* KCuHfF7 in Cmcm: HSE calculated band-gap energy 5.0 eV
* NiAsTe in P2_1/c, no. 14: r²SCAN Im ε_inter at ħω = 0.5 eV 43, Im ε_inter at ħω = 0.75 eV 25, Im ε_inter at ħω = 1 eV 25, Im ε_inter at ħω = 1.25 eV 24, Im ε_inter at ħω = 1.5 eV 24, Im ε_inter at ħω = 2 eV 26
* Sr2MgAg2 in C2/c, no. 15: r²SCAN 4d-projected local density of states at the Fermi level per eV per strontium atom 0.70, 4d-projected local density of states at the Fermi level per eV per silver atom 0.031
* melt-quenched amorphous SiMgOxNy (Si:Mg = 82:18, O:N = 85:15): r2SCAN+rVV10 (remark: a learned potential made the glass; the cells have voids; this method failed its lab check; its conductivities tend to be low) kAF (T = 100 K) 0.461 W/(m·K), kAF (T = 150 K) 0.667 W/(m·K), kAF (T = 200 K) 0.813 W/(m·K), kAF (T = 250 K) 0.918 W/(m·K), kAF (T = 400 K) 1.10 W/(m·K), kAF (T = 500 K) 1.17 W/(m·K)
* Zr5CuSn3 in P6_3/mcm, no. 193: r²SCAN reflectance at 450 nm 45 %, reflectance at 550 nm 48 %, reflectance at 633 nm 47 %, reflectance at 650 nm 46 %
* moganite (SiO2) in C2/c, no. 15, N(O) center, frac. coords [0.21, 0.43, 0.69], Wyckoff symbol 8f: HSE trap level Et − Ev (0/+) 1.26 eV, trap depth Ec − Et (0/+) 6.52 eV, trap level Et − Ev (-/0) 3.68 eV, trap depth Ec − Et (-/0) 4.09 eV
* Zn2ScSbO6 in R3, no. 146: HSE calculated direct gap Eg^dir 4.53 eV, calculated band gap including spin-orbit coupling 4.52 eV, calculated minimum direct band gap with spin-orbit coupling 4.53 eV
* NbS2Br2 in P-1, no. 2, mobile holes (h⁺): HSE06 + SOC peak relaxation-time-normalized power factor at 300 K 11 ×10¹⁰ W/(m K² s), peak relaxation-time-normalized power factor at 600 K 15 ×10¹⁰ W/(m K² s), peak relaxation-time-normalized power factor at 900 K 14 ×10¹⁰ W/(m K² s)
* La6AsSe5 in C2/m, no. 12: r2SCAN+rVV10 mean imaginary part of the interband dielectric function from 800 to 2500 nm 1.8
* CoPdPt2N in P4/mmm, no. 123, at the lattice parameters of CoPdNi2N: HSE calculated band-gap energy 0.0 eV
* CsYHf2Te6 in Cmc2_1, no. 36, temperature: 900, bands: hse06, carriers: holes, doping: 19: strained cells' levels (r2SCAN, without spin-orbit coupling) DP constant for holes 2.5 eV
* Rb2MgCdF6 in Fm-3m, no. 225: r²SCAN VB1–VB2 splitting 0.00 eV
* TiBe in Pm-3m, no. 221: r2SCAN + SOC (remark: The undoped crystal's own electrons and holes change the coefficient by 10 μV/K or more up to 10²¹ per cm³ at 300 K, up to 10²¹ at 600 K and up to 10²¹ at 900 K, and the second set's often at heavier doping and lower temperature too. Those values hang on the overlap, and on giving electrons and holes the same relaxation time. HSE06 gives these bands no gap) undoped electrical conductivity over relaxation time at 300 K 120 ×10¹⁸ per Ω m s, undoped electrical conductivity over relaxation time at 600 K 120 ×10¹⁸ per Ω m s, undoped electrical conductivity over relaxation time at 900 K 130 ×10¹⁸ per Ω m s
* La3SbP2 in Immm, no. 71: r2SCAN+rVV10 Im ε_inter at ħω = 3 eV 9.5, Im ε_inter at ħω = 5 eV 7.2
* WPt9In2 in P4/mmm, no. 123: r²SCAN formation enthalpy -0.4 eV per atom
* SrSnGeO5 in C2/c, no. 15: r²SCAN ε_elec from r2SCAN 3.46
* Y3HfRu4 in P4/mmm: r²SCAN bare Drude plasma energy 5.90 eV, minimum unscreened ħω_p over polarizations 5.18 eV, lowest plasmon frequency 11.75 eV, −ε1/ε2 at 633 nm 0.05, solar absorptance αs (opaque) 43 %, visible transmittance T_vis at a film thickness of 10 nm 35 %
* Ga7Sn in Fm-3m, no. 225: r²SCAN σ_abs/V for a small spherical nanoparticle in water at λ = 400–700 nm 2.3 μm²/μm³, σ_abs/V for a small spherical nanoparticle in water at λ = 700–1350 nm 0.79 μm²/μm³
* RhPdCu in P4/nmm, no. 129: r²SCAN ħω_p 5.21 eV, Fermi-surface rms average of vF 3.57 ×10⁵ m/s, λ × ρ0 7.48 ×10⁻¹⁶ Ω m², minimum plasma frequency 4.52 eV, maximum Drude plasma frequency 5.52 eV, ρ0λ along the best axis 6.52 ×10⁻¹⁶ Ω m²
* MoMnRhSi in F-43m: r²SCAN 4d-projected local density of states at the Fermi level per eV per molybdenum atom 0.61, 3d-projected local density of states at the Fermi level per eV per manganese atom 0.15, 4d-projected local density of states at the Fermi level per eV per rhodium atom 0.32, 3p-projected local density of states at the Fermi level per eV per silicon atom 0.098
* La4NiAg3 in P4/mmm, no. 123: r²SCAN Im ε_inter at ħω = 0.5 eV 62, Im ε_inter at ħω = 0.75 eV 25, Im ε_inter at ħω = 1 eV 18, Im ε_inter at ħω = 1.25 eV 16, Im ε_inter at ħω = 1.5 eV 14, Im ε_inter at ħω = 2 eV 14
* Cs2Se2O5 in P1, no. 1, V(O) (q = 0) center (site 4 of 5), 27 atoms/cell: GW (G0W0@PBE) calculated largest eigenvalue gap in the neighborhood of the Fermi level 4.555 eV, calculated gap between the highest occupied and lowest unoccupied levels 4.555 eV
* Rb3MnO4 in I-42m, at 0.5 GPa: GGA-PBEsol mean atomic volume 20 Å3/atom
* BaMg5Au2 in Immm: PET-OMAD-S (machine-learned potential) mean atomic volume 24 Å3/atom
* melt-quenched amorphous Ge0.84Al0.16O1.92: r2SCAN+rVV10 (remark: a learned potential made the glass) mass density ρm 3.64 g cm⁻³
* Ag2Ga12Te19 in P1: r2SCAN+rVV10 dNN(Ga–Te) 2.48 angstrom, dNN(Ag–Te) 2.84 angstrom
* sillenite-type Bi12GeO20: r²SCAN Bi-projected ⟨ωph⟩ 105 cm^-1, Ge-projected ⟨ωph⟩ 280 cm^-1, O-projected ⟨ωph⟩ 371 cm^-1
* Y4MgTe5 in I4/m, no. 87: r2SCAN+rVV10 σ_abs/V for a small spherical nanoparticle in water at λ = 400–700 nm 20 μm²/μm³, σ_abs/V for a small spherical nanoparticle in water at λ = 700–1350 nm 18 μm²/μm³
* TlPaBr6 in C2/m, no. 12: HSE calculated direct gap Eg^dir 3.39 eV, calculated band gap including spin-orbit coupling 3.11 eV, calculated minimum direct band gap with spin-orbit coupling 3.15 eV
* Ag2Ga2Te3S in C2: r2SCAN + SOC energy separation of the spin-split valence bands 18 meV, linear-in-k valence-band spin-splitting parameter 0.50 eV Å, spin-splitting energy ΔE (CB) 5 meV, conduction-band spin-splitting coefficient α 0.46 eV Å
* Ir2InSi2 in I4/mmm, no. 139: r²SCAN 5d-projected local density of states at the Fermi level per eV per iridium atom 0.28, 5s-projected local density of states at the Fermi level per eV per indium atom 0.082, 5p-projected local density of states at the Fermi level per eV per indium atom 0.26, 3p-projected local density of states at the Fermi level per eV per silicon atom 0.13
* zircon (ZrSiO4), (Y(Zr) + Y(Zr)) complex: HSE (remark: another spin is within 0.1 eV) total spin moment for q = 0 2 Bohr magnetons